{"formula": "Sc₂IrCu", "sg": "Fm-3m, no. 225", "case": "neutral scandium vacancy defect (Vac(Sc)), 32-atom cell, from the pure elements", "xc": "r²SCAN+SOC", "formation energy E_f [eV]": 3.3}